Simulation summary

[r²SCAN] Mo5Fe [Cmmm]: states at the Fermi level = 0.64 per eV per atom
[r²SCAN] Ge3 Ni1 Pt2 [C2/m]: nearest neighbours (Ni–Ge) = 2.43 Å, nearest neighbours (Pt–Ge) = 2.52 Å
[r²SCAN + spin-orbit coupling] Mg1 Mo1 O4 [Cmcm], conduction electrons (remark: The electrons are so heavy that they may hop rather than move in bands, which the calculation assumes): highest power factor over relaxation time (300 K) = 24 ×10¹⁰ W/(m K² s), highest power factor over relaxation time (600 K) = 25 ×10¹⁰ W/(m K² s), highest power factor over relaxation time (900 K) = 22 ×10¹⁰ W/(m K² s)
[r²SCAN] Ca1 Hf2 Mn1 Se6 [R-3m] (remark: the magnetic order is undecided): largest atomic moment = 3.53 μB, magnetisation = 0.00 T, size of the spin polarisation at Fermi level = 0.00 %, lead of parallel spins over the best other order = -1 meV per magnetic atom
[r²SCAN] Sc4CoNi2 [R-3m]: quadrupole coupling size (Ni) = 3.28 MHz, highest NQR line (Ni) = 1.65 MHz
[EAM (force field)] Ag1 Al2 Cu2 [P3m1] (remark: without LO-TO splitting): highest zone-center phonon = 295 cm-1
[r²SCAN+rVV10] Fe1 Se6 Ta2 [C2/m]: field gradient Vzz (Fe) = -1.59 ×10²¹ V/m², field gradient's asymmetry (Fe) = 0.28, field gradient Vzz (Ta) = 4.79 ×10²¹ V/m², field gradient's asymmetry (Ta) = 0.73, quadrupole coupling size (Ta) = 367 MHz, highest NQR line (Ta) = 74.1 MHz
[HSE] S3 Si1 Zn1 [C2/m]: magnetic moment = 0.00 μB/atom
[HSE] trigonal Mg3Bi2, Mg 2p3/2: binding energy from the valence band top = 50.61 eV
[HSE06 + spin-orbit coupling] Bi2 Se4 Sn1 [R-3m], mobile holes (h⁺): Seebeck coefficient at 900 K (doping 1e+18 per cm³) = 36 μV/K, Seebeck coefficient at 900 K (doping 1e+19 per cm³) = 105 μV/K, Seebeck coefficient at 900 K (doping 1e+20 per cm³) = 300 μV/K, Seebeck coefficient at 900 K (doping 1e+21 per cm³) = 152 μV/K
[r²SCAN] La1 Mg1 Pt4 [F-43m]: interband ε2 (3 eV) = 13, interband ε2 (5 eV) = 8.1
[r²SCAN] K2BiIO6 [Fm-3m]: calculated band gap = 1.70 eV
[GGA-PBEsol] ordered Mg0.5Cd0.25Zn0.25S [I-42m]: lowest optical phonon at the zone centre (negative if imaginary) = 76.42 cm⁻¹, mean electronic relative permittivity = 5.077, mean lattice thermal conductivity at 300 K = 9.121 W/(m K), lattice thermal conductivity across the c axis at 300 K = 9.934 W/(m K), mean lattice thermal conductivity at 300 K with a single isotope of each element = 9.367 W/(m K), long-wavelength refractive index (mean over directions) = 2.253
[GFN1-xTB (tight binding)] ordered Sn0.125Si0.875 [P-4m2]: shear modulus (Hill average) = 38.53 GPa, Young's modulus (Hill average) = 99.86 GPa, elastic constant C11 = 139.7 GPa, elastic constant C12 = 40.14 GPa, elastic constant C13 = 63.04 GPa, elastic constant C33 = 122.5 GPa
[r²SCAN + spin-orbit coupling] As1 Ru1 Ta1 [F-43m], mobile holes (h⁺) (remark: The undoped crystal's own electrons and holes change the coefficient by 10 μV/K or more up to 10¹⁹ per cm³ at 900 K, and the second set's often at heavier doping and lower temperature too. Those values hang on the gap, and on giving electrons and holes the same relaxation time. r2SCAN usually makes a gap too narrow. HSE06 gives these bands a gap of 1.32 eV): highest power factor over relaxation time (with a coefficient of at least 100 microvolt per K, 300 K) = 23 ×10¹⁰ W/(m K² s)
[r²SCAN+rVV10] B9 Bi2 S8 Se1 [P-3m1]: volume = 17.4 Å³/atom
[HSE] amorphous Al0.4O0.6, interstitial magnesium, arithmetic mean over sites (remark: this method missed its lab check; a learned potential made the glass): vertical level above valence band (charge +1 to +2) = 2.62 eV, vertical level below conduction band (charge +1 to +2) = 2.85 eV, vertical level above valence band (charge 0 to +1) = 2.11 eV, vertical level below conduction band (charge 0 to +1) = 3.36 eV
[r²SCAN] Al1 Ge3 Zr2 [Amm2]: volume = 18.1 Å³/atom
[RPA@r²SCAN] Cu1 Li2 P1 S4 [I-4]: formation energy = -0.92 eV/atom
[r²SCAN+rVV10] Ba2 Br8 Pu1 Rb1 [Pmmm]: sizes of spin moments (with spin-orbit coupling, Pu) = 4.71 μB, net spin moment (with spin-orbit coupling) = 4.86 μB per formula unit
[r²SCAN] B4 Ir4 La1 [P42/n], neutral boron vacancy, supercell of 36 atoms: density of states within about 0.4 eV of the Fermi level = 0.351 states/eV per atom
[r²SCAN] B1 K1 Mg1 O3 [P213]: energy above hull = 1 meV/atom, cohesive energy = 5.51 eV/atom, density = 2.57 g/cm³ [observed: density 2.543 g/cm³ (powder, X-ray density, X-ray diffraction)]
[r²SCAN] β′-Gd2Mo3O12: rms displacement at 298 K (Gd, a) = 0.084 Å, rms displacement at 298 K (Gd, b) = 0.085 Å, rms displacement at 298 K (Gd, c) = 0.085 Å, rms displacement at 298 K (Mo, a) = 0.086 Å, rms displacement at 298 K (Mo, b) = 0.086 Å, rms displacement at 298 K (Mo, c) = 0.084 Å
[HSE] monoclinic BaBiO3 [C2/m]: calculated band gap = 0.68 eV
[GGA-PBEsol] As1 Ca1 Mg1 P1 Sr1 [Cmc21] (remark: doubtful: two programs disagree under PBEsol): hole mass (harmonic mean over directions) = 0.328 m_e
[a dielectric-dependent hybrid + spin-orbit coupling] K0.5Na0.5TaO3–LaGaO3 heterointerface (substrate: SrTiO3(001)) (remark: this method failed a lab check: barrier for electrons): electron barrier from the first layer into the second = 1.88 eV
[HSE06 + spin-orbit coupling] CuInMo2O8 [C2/c], holes: Seebeck coefficient at 600 K (doping 1e+18 per cm³) = 742 μV/K, Seebeck coefficient at 600 K (doping 1e+19 per cm³) = 543 μV/K, Seebeck coefficient at 600 K (doping 1e+20 per cm³) = 345 μV/K, Seebeck coefficient at 600 K (doping 1e+21 per cm³) = 149 μV/K
[a dielectric-dependent hybrid + spin-orbit coupling] Sr0.5Pb0.5Hf0.25Ti0.75O3/LaScO3 on Sr0.5Pb0.5Hf0.25Ti0.75O3(001): hole barrier from the first layer into the second = 0.859 eV, calculated first layer's gap = 2.659 eV, calculated second layer's gap = 6.208 eV
[r²SCAN] Pd2 Sc1 Si2 [I4/mmm]: mean Bader basin volume (Sc) = 11.8 Å³, mean Bader basin volume (Pd) = 18.5 Å³, mean Bader basin volume (Si) = 15.6 Å³
[r²SCAN+rVV10] Br2 I1 Ir1 [C2/m], treated as non-magnetic: calculated band gap = 1.50 eV
[r²SCAN] Sc3PdPt2Ga3 [P-62m]: mean interband ε2 from 800 to 2500 nm = 23
[r²SCAN+rVV10] Ca2 N1 [R-3m]: quadrupole coupling size (N) = 0.685 MHz, highest NQR line (N) = 0.514 MHz